Computed values

| compound | symmetry | method | remark | result |
|---|---|---|---|---|
| L10 MnNi | P4/mmm | PBE | - | unit cell volume 24.89 Å³; number of formula units Z 1 |
| C2Cs2Pt | P-3m1 | MACE-MPA-0 (machine-learned potential) | - | unit cell volume (5 atoms) 150.4 Å³ |
| Co4CrO7Sr | Cmc2_1 | PBE+U | - | unit cell volume (Z = 4) 640.1 Å³ |
| Ta2TiW3 | P-3m1 | EAM (force field) | - | unit cell volume (6 atoms) 101.0 Å³ |
| CoNiSc2 | Fm-3m | r²SCAN+rVV10 | - | unit cell volume (Z = 4) 249.1 Å³ |
| O3W | P2_1/c | PET-OMat-S (machine-learned potential) | doubtful | unit cell volume (Z = 4) 229.6 Å³ |
| PaMnAsO | P4/nmm | r2SCAN | - | unit cell volume 128.8 Å³; number of atoms in the cell 8 |
| β-O3U | - | vdW-DF2 | - | unit cell volume 666.0 Å³; number of atoms in the cell 40 |
| Ca4N4Ti | P-1 | HSE06 | - | unit cell volume (18 atoms) 281.5 Å³; volume per atom 15.64 Å³ |
| Na3(OH)2Br | P21/m | PBE | - | unit cell volume 323.7 Å³; number of atoms in the cell 16; volume per atom 20.23 Å³ |
| MnSn2 | I4/mcm | r2SCAN | - | unit cell volume (12 atoms) 250.6 Å³ |
| I4PTl | Cmmm | PET-OMAD-S (machine-learned potential) | - | unit cell volume 466.4 Å³; number of atoms in the cell 12; volume per atom 38.87 Å³ |
| C2Mn6PtRu | P4/mmm | PBEsol | doubtful | unit cell volume (10 atoms) 108.7 Å³; volume per atom 10.87 Å³ |
| Cd5BeS3Te3 | Cm | HSE06 | - | unit cell volume (Z = 2) 665.3 Å³; volume per atom 27.72 Å³ |
| I11Mn2Rb7 | C2 | r²SCAN+U+rVV10 | - | unit cell volume (Z = 4) 3723 Å³ |
| CoIn2Sc3 | P4/mmm | r²SCAN+rVV10 | - | unit cell volume 119.6 Å³; number of formula units Z 1 |
| Ba4CdTe5 | I4/mmm | r2SCAN | - | unit cell volume 827.2 Å³; number of formula units Z 2 |
| BeSb4Si2Zn | I-4 | r2SCAN | - | unit cell volume 415.8 Å³; number of formula units Z 2 |
| CoLa2S6Ti | Fm-3m | SevenNet-l3i5 (machine-learned potential) | - | unit cell volume 790.9 Å³; number of formula units Z 4; volume per atom 19.77 Å³ |
| CKN | R3m | r2SCAN | - | unit cell volume (hexagonal axes) 208.4 Å³; number of atoms in the cell 9 |
| ordered NbAs0.75P0.25 | C2 | SevenNet-l3i5 (machine-learned potential) | - | unit cell volume 279.4 Å³; number of atoms in the cell 16 |
| C4H6ClN3O5 | Pca2_1 | r²SCAN+rVV10 | - | unit cell volume 736.4 Å³; number of formula units Z 4 |
| AsIn3Sb2 | P3m1 | PET-OMAD-S (machine-learned potential) | - | unit cell volume (Z = 1) 194.6 Å³ |
| NiAs-type STi | - | LDA | - | unit cell volume (4 atoms) 56.03 Å³ |
| CrRe3Sc2 | R-3m | r2SCAN | - | unit cell volume (hexagonal axes) 302.0 Å³; number of atoms in the cell 18 |
| Mo4Ta3 | R3m | MS2 | - | unit cell volume (hexagonal axes, 21 atoms) 342.9 Å³ |
| Co2SeS | P-6m2 | PET-OMat-S (machine-learned potential) | - | unit cell volume 54.78 Å³; number of formula units Z 1; volume per atom 13.70 Å³ |
| LaTlZn | P6_3mc | PBE | - | unit cell volume 159.3 Å³; number of formula units Z 2 |
| CuS | F-43m | rev-vdW-DF2 | - | unit cell volume (Z = 4) 139.5 Å³; volume per atom 17.43 Å³ |
| WC-type NV | P-6m2 | r2SCAN | - | unit cell volume (Z = 1) 17.05 Å³ |
| B2 ScPt | Pm-3m | rVV10 | - | unit cell volume (Z = 1) 36.70 Å³ |
| Al2MgO6Zr | R32 | MACE-MPA-0 (machine-learned potential) | - | unit cell volume (hexagonal axes) 290.9 Å³; number of atoms in the cell 30 |